a-S0.44Se0.37As0.19 | r2SCAN+rVV10 (remark: a learned potential made the glass) | vibrational entropy at 300 K: 4.59 k_B per atom | zero-point energy: 33.4 meV/atom
a-Ge0.3Se0.26S0.23Sb0.21 | r2SCAN+rVV10 (remark: a learned potential made the glass) | vibrational entropy at 300 K: 4.67 k_B per atom | zero-point energy: 29.1 meV/atom